Computed values

r²SCAN gives CsCl-type CoTi (remark: not an altermagnet) a maximum spin polarization of the current over all directions of 0.00 %, a maximum altermagnetic spin splitting of 0.00 eV and an average AM spin splitting of 0.000 eV.
r²SCAN predicts that Mn6SiB2 [Immm] (remark: not an altermagnet) has a maximum spin polarization of the current over all directions of 0.00 %, a maximum altermagnetic spin splitting of 0.00 eV and an average AM spin splitting of 0.000 eV.